DFT results

r2SCAN shifted to the HSE06 gap + spin-orbit coupling gives Li2PbGeSe4 [I-42m] a RI at 589 nm (polarization ⊥ c) of 3.46 and an index of refraction for c-polarized light (589 nm) of 3.53.
DFT-r2SCAN predicts that the Va_Si-Va_Si associate in zinc-blende Si0.5Ge0.5 [F-43m] (an ordered alloy) (remark: v_Si–v_Si(-2) can rearrange into a lower defect; v_Si–v_Si can rearrange into a lower defect) has a binding energy of the complex for Va_Si^-1 + Va_Si^-1 → (Va_Si–Va_Si)^-2 (energy released on pairing) of 0.34 eV.
SevenNet-l3i5 (machine-learned potential) predicts that Mn3Ge4S3Se4 [R3m] (remark: not the ground state) has a softest optical mode frequency at q = 0 (negative if unstable) of -65.16 cm-1.
r2SCAN+U predicts that MnGaNbO6 [P42nm] has a Pugh's ratio B/G of 2.03, a longitudinal sound velocity of 8.24 km s⁻¹, a transverse elastic wave velocity vt of 4.49 km s⁻¹, a mean sound speed of 5.01 km s⁻¹, a Debye temperature of 686 K and a minimum lattice contribution to the thermal conductivity of 2.0 W m⁻¹ K⁻¹.
DFT-r2SCAN predicts that ScHf3Zr3N8 [R-3m] has an electric field gradient Vzz at Sc of 0.32 ×10²¹ V/m², a ηQ(Sc) of 0.00, a Sc quadrupolar coupling magnitude of 1.68 MHz, a position of the highest-frequency peak in the scandium NQR spectrum of 0.359 MHz, an electric field gradient Vzz at Hf of -6.05 ×10²¹ V/m² and a ηQ(Hf) of 0.90.
DFT-HSE06 gives Sr4SbPBr2 [P21/m] a ρ_calc of 3.929 g cm⁻³, a nearest-neighbor distance averaged over all atoms of 3.125 Å, a cell parameter a of 9.156 Å, a unit-cell parameter b of 4.612 Å, a lattice parameter c of 13.27 Å and a conventional unit cell angle β of 91.05 °.
DFT-r2SCAN gives ZrNbSb [Pnma] a V/N of 21.0 Å3/atom.
DFT-r2SCAN gives Sc2ZrGa6 [P6/mmm] a V/N of 17.5 Å3/atom.
DFT-r2SCAN predicts that CaAg2ZnF8 [P-1] has a maximum phonon frequency of 528 cm-1, a highest zone-centre LO frequency of 528 cm-1, a mean phonon frequency of 230 cm-1, a Debye temperature from the first moment of the phonon density of states of 441 K, a largest phonon band gap of 0 cm-1 and a ZPVE of 42.7 meV atom⁻¹.
DFT-r2SCAN gives Zr5In2Si2 [Cmce] an electric field gradient Vzz at In of 13.6 ×10²¹ V/m², a ηQ(In) of 0.19, an In quadrupolar coupling magnitude of 254 MHz, a position of the highest-frequency peak in the indium NQR spectrum of 42.3 MHz, an electric field gradient Vzz at Si of 1.59 ×10²¹ V/m² and a ηQ(Si) of 0.29.
DFT-r2SCAN gives RaSrO2 [R-3m] an electric field gradient Vzz at Ra of -25.4 ×10²¹ V/m², a ηQ(Ra) of 0.00, an electric field gradient Vzz at Sr of 3.82 ×10²¹ V/m², a ηQ(Sr) of 0.00, a Sr quadrupolar coupling magnitude of 28.2 MHz and a position of the highest-frequency peak in the strontium NQR spectrum of 4.70 MHz.
DFT-r2SCAN gives Mg11Mn2O13 [Immm] an average spin moment per Mn atom including induced moments of 4.93 μ_B.
DFT-PBEsol gives ZrTa3Sn2 [Fmm2] a ΔHf of 0.06 eV per atom.
DFT-HSE06 gives Cs3AuSn4 [Pmmn] a computed minimum direct band gap of 1.23 eV.
PBE0 predicts that F on O's site next to N on O's site in β-Ga2O3 [C2/m] has a (+2/+1) double donor level above the valence band of 1.57 eV and a (+1/0) donor level above the valence band of 2.20 eV.
r2SCAN+rVV10 predicts that TlCuThSe3 [Cmcm] has a maximum phonon frequency of 223 cm-1 and a highest zone-centre LO frequency of 223 cm-1.